Calculated properties

Cs2IrBrCl5 [No. 107] / r2SCAN+rVV10 shifted to the HSE06 gap / calculated absorption onset relative to the band gap 0.09 eV / lowest photon energy with direct absorption coefficient α_dir ≥ 10 μm⁻¹ 1.44 eV / direct contribution to the absorption coefficient at 589 nm 0.95 per μm / maximum theoretical PV efficiency for a 0.5-micrometer-thick absorber (direct absorption only) 25.0 %
KPdPSe4 [No. 140] / r2SCAN+rVV10 shifted to the HSE06 gap / calculated absorption onset relative to the band gap 0.78 eV / lowest photon energy with direct absorption coefficient α_dir ≥ 10 μm⁻¹ 2.93 eV / direct contribution to the absorption coefficient at 589 nm 0.00 per μm / maximum theoretical PV efficiency for a 0.5-micrometer-thick absorber (direct absorption only) 6.1 %
Li3NpPu2Te6 [No. 12] / r2SCAN+rVV10 shifted to the HSE06 gap / calculated absorption onset relative to the band gap 0.74 eV / lowest photon energy with direct absorption coefficient α_dir ≥ 10 μm⁻¹ 1.94 eV / direct contribution to the absorption coefficient at 589 nm 17 per μm / maximum theoretical PV efficiency for a 0.5-micrometer-thick absorber (direct absorption only) 14.7 %
Hf3Ni4Sb2As2 [No. 121] / r2SCAN shifted to the HSE06 gap / calculated absorption onset relative to the band gap 0.67 eV / lowest photon energy with direct absorption coefficient α_dir ≥ 10 μm⁻¹ 1.64 eV / direct contribution to the absorption coefficient at 589 nm 30 per μm / maximum theoretical PV efficiency for a 0.5-micrometer-thick absorber (direct absorption only) 11.5 %
KCaP [P4/nmm] / r2SCAN+rVV10 shifted to the HSE06 gap / calculated absorption onset relative to the band gap 0.28 eV / lowest photon energy with direct absorption coefficient α_dir ≥ 10 μm⁻¹ 3.03 eV / direct contribution to the absorption coefficient at 589 nm 0.00 per μm / maximum theoretical PV efficiency for a 0.5-micrometer-thick absorber (direct absorption only) 7.1 %
TiV7O12 [No. 1] / r2SCAN+U shifted to the HSE06 gap / calculated absorption onset relative to the band gap 0.08 eV / lowest photon energy with direct absorption coefficient α_dir ≥ 10 μm⁻¹ 1.18 eV / direct contribution to the absorption coefficient at 589 nm 23 per μm / maximum theoretical PV efficiency for a 0.5-micrometer-thick absorber (direct absorption only) 30.5 %
ZrTiI6 [No. 12] / r2SCAN+U+rVV10 shifted to the HSE06 gap / calculated absorption onset relative to the band gap 0.13 eV / lowest photon energy with direct absorption coefficient α_dir ≥ 10 μm⁻¹ 1.56 eV / maximum theoretical PV efficiency for a 0.5-micrometer-thick absorber (direct absorption only) 27.7 %
Zn2SnSiP4 [I-4] / r2SCAN shifted to the HSE06 gap / calculated absorption onset relative to the band gap 0.48 eV / lowest photon energy with direct absorption coefficient α_dir ≥ 10 μm⁻¹ 2.92 eV / direct contribution to the absorption coefficient at 589 nm 0.00 per μm / maximum theoretical PV efficiency for a 0.5-micrometer-thick absorber (direct absorption only) 11.9 %
Mn2O(PO4) [No. 2] / r2SCAN+U shifted to the HSE06 gap / calculated absorption onset relative to the band gap 0.03 eV / lowest photon energy with direct absorption coefficient α_dir ≥ 10 μm⁻¹ 2.12 eV / direct contribution to the absorption coefficient at 589 nm 7.4 per μm / maximum theoretical PV efficiency for a 0.5-micrometer-thick absorber (direct absorption only) 24.5 %
CsNa2CrO4 [No. 121] / r2SCAN+U shifted to the HSE06 gap / calculated absorption onset relative to the band gap 1.70 eV / lowest photon energy with direct absorption coefficient α_dir ≥ 10 μm⁻¹ 4.27 eV / direct contribution to the absorption coefficient at 589 nm 0.00 per μm / maximum theoretical PV efficiency for a 0.5-micrometer-thick absorber (direct absorption only) 0.7 %
C6H5CuN4O2S [No. 14] / r2SCAN+rVV10 shifted to the HSE06 gap / calculated absorption onset relative to the band gap 0.19 eV / lowest photon energy with direct absorption coefficient α_dir ≥ 10 μm⁻¹ 3.25 eV / direct contribution to the absorption coefficient at 589 nm 0.00 per μm / maximum theoretical PV efficiency for a 0.5-micrometer-thick absorber (direct absorption only) 13.7 %
MgNb4O10 [No. 1] / r2SCAN shifted to the HSE06 gap / calculated absorption onset relative to the band gap 0.06 eV / lowest photon energy with direct absorption coefficient α_dir ≥ 10 μm⁻¹ 1.75 eV / direct contribution to the absorption coefficient at 589 nm 25 per μm / maximum theoretical PV efficiency for a 0.5-micrometer-thick absorber (direct absorption only) 31.3 %
Rb2SrCeBr8 [No. 10] / r2SCAN+rVV10 shifted to the HSE06 gap / calculated absorption onset relative to the band gap 0.15 eV / lowest photon energy with direct absorption coefficient α_dir ≥ 10 μm⁻¹ 2.28 eV / direct contribution to the absorption coefficient at 589 nm 2.5 per μm / maximum theoretical PV efficiency for a 0.5-micrometer-thick absorber (direct absorption only) 19.6 %
Rb8O3Cl2 [No. 12] / r2SCAN+rVV10 shifted to the HSE06 gap / calculated absorption onset relative to the band gap 0.30 eV / lowest photon energy with direct absorption coefficient α_dir ≥ 10 μm⁻¹ 3.38 eV / direct contribution to the absorption coefficient at 589 nm 0.13 per μm / maximum theoretical PV efficiency for a 0.5-micrometer-thick absorber (direct absorption only) 15.9 %
Na3Y3NpTe8 [R-3m] / r2SCAN+rVV10 shifted to the HSE06 gap / calculated absorption onset relative to the band gap 0.49 eV / lowest photon energy with direct absorption coefficient α_dir ≥ 10 μm⁻¹ 1.93 eV / direct contribution to the absorption coefficient at 589 nm 11 per μm / maximum theoretical PV efficiency for a 0.5-micrometer-thick absorber (direct absorption only) 19.3 %
KAg4F7 [No. 8] / r2SCAN shifted to the HSE06 gap / calculated absorption onset relative to the band gap 0.00 eV / lowest photon energy with direct absorption coefficient α_dir ≥ 10 μm⁻¹ 2.21 eV / direct contribution to the absorption coefficient at 589 nm 1.5 per μm / maximum theoretical PV efficiency for a 0.5-micrometer-thick absorber (direct absorption only) 20.5 %